According to DFT-r2SCAN, Ba4Sr3 (P6/mmm) has a saturation magnetisation μ_0M_s of 0.021 T and a spin polarization at E_F of -22 %. At the r2SCAN+U level, CuCdSe2O6 (P21/c) shows a saturation magnetisation μ_0M_s of 0.082 T. According to DFT-r2SCAN, Ir3Co (Imm2) has a saturation magnetisation μ_0M_s of 0.66 T and a spin polarization at E_F of -31 %. According to r2SCAN+rVV10, AlY6Sb2 (P-62m) has a saturation magnetisation μ_0M_s of 0.27 T and a spin polarization at E_F of -63 %. According to DFT-r2SCAN, Ga2AgS4 (P-42m) has a saturation magnetisation μ_0M_s of 0.029 T and a spin polarization at E_F of 1 %. At the DFT-r2SCAN level, CuCr2S4 (Pnma) shows a saturation magnetisation μ_0M_s of 0.49 T and a spin polarization at E_F of 96 %. In the lab, CuCr2S4 (spinel, Fd-3m) shows a saturation moment per atom of 0.71 μB. According to DFT-r2SCAN, ZnScLa2O (P4/mmm) has a saturation magnetisation μ_0M_s of 0.086 T and a spin polarization at E_F of 11 %. According to r2SCAN+rVV10, Cr2Cs5S6 (P1) has a saturation magnetisation μ_0M_s of 0.053 T. According to DFT-r2SCAN, Zn3Co4 (I4/mmm) has a saturation magnetisation μ_0M_s of 0.93 T and a spin polarization at E_F of -42 %. According to DFT-r2SCAN, Ga2Ir4FeMg (P4/mmm) has a saturation magnetisation μ_0M_s of 0.45 T and a spin polarization at E_F of 36 %. At the DFT-r2SCAN level, GdYP2O8 (I-4m2) shows a saturation magnetisation μ_0M_s of 0.56 T. At the DFT-r2SCAN level, PuMg3Rh4 (P4/mmm) shows a saturation magnetisation μ_0M_s of 0.37 T and a spin polarization at E_F of 34 %. At the DFT-r2SCAN level, NbMnSi (Pnma) shows a saturation magnetisation μ_0M_s of 0.58 T and a spin polarization at E_F of -27 %. According to r2SCAN+U, ScCoAgF6 (P-31c) has a saturation magnetisation μ_0M_s of 0.27 T. According to r2SCAN+U, Mn15O28 (P-1) has a saturation magnetisation μ_0M_s of 1.16 T. According to DFT-r2SCAN, AlMnMg14 (P-6m2) has a saturation magnetisation μ_0M_s of 0.13 T and a spin polarization at E_F of -17 %.